Calculated properties

1. TaNbCr3Co (P2/m), 1 + 1 superlattice: PBEsol+DMFT Sommerfeld coefficient γ 32.466 mJ/(mol K²)